Calculated properties

We ran HSE06 on Mg$_{4}$La$_{4}$CdAg$_{3}$In$_{4}$ in P-43m and found that its density of states within about 0.4 eV of the Fermi level is 0.317 states/eV per atom, its shear modulus (Hill average) is 16.24 GPa, its Young's modulus (Hill average) is 44.26 GPa, its elastic constant C11 is 65.37 GPa, its elastic constant C12 is 48.04 GPa and its elastic constant C44 is 24.69 GPa.

When RuFeCoGa in P4/nmm is calculated with GGA-PBEsol, the density of states within about 0.4 eV of the Fermi level is 0.663 states/eV per atom, the spin polarisation near the Fermi level is 21.82 %, the largest spin moment on one atom is 2.756 μB and the energy relative to the F-43m order is -24.86 meV/atom.

When CuSn$_{2}$Sb$_{3}$ in Cm is calculated with r²SCAN, the density of states within about 0.4 eV of the Fermi level is 0.197 states/eV per atom.

When Sc3Ir6Al2Ga19 in P1 (far pair) is calculated with r2SCAN-L, the density of states within about 0.4 eV of the Fermi level is 0.421 states/eV per atom.

We ran LDA on BaPt$_{2}$CuGa$_{4}$ in R-3m and found that its density of states within about 0.4 eV of the Fermi level is 0.432 states/eV per atom.

We ran r²SCAN on BaPdZn$_{2}$ in Cmcm and found that its density of states within about 0.4 eV of the Fermi level is 0.459 states/eV per atom.

When Ti$_{5}$Ge$_{3}$ in P6$_{3}$/mcm is calculated with vdW-DF3-opt1, the density of states within about 0.4 eV of the Fermi level is 0.772 states/eV per atom.

We ran HSE06 on cerium-site neodymium (NdCe) (21-fold site) in CeNiB$_{4}$ in I4/mmm (on 1 of 4 sublattice sites) and found that its density of states within about 0.4 eV of the Fermi level is 0.178 states/eV per atom, its spin polarisation near the Fermi level is 22.09 %, its net spin moment of the cell is 7.954 μB and its largest spin moment on one atom is 3.024 μB.